DFT results

At the rigid-ion Morse (force field) level, SnZr3O8 (Immm) shows a unit cell volume of 302.4 Å³, a number of formula units Z of 2 and a volume per atom of 12.60 Å³. At the PBE level, SnGeS4 (Cmmm) shows a unit cell volume of 268.6 Å³ and a number of atoms in the cell of 12.